Simulation summary

[HSE06] orthorhombic In₂AlAsSb₂ (#22): calculated energy gap = 0.00 eV
[HSE06] tetragonal InSbO₄ (#83): calculated energy gap = 3.25 eV
[r²SCAN] monoclinic Sc₂Pd₂Ga₃Al (#8): calculated energy gap = 0.00 eV
[PBEsol] rhombohedral ZrTa₂SnC₂ (#166): calculated energy gap = 0.00 eV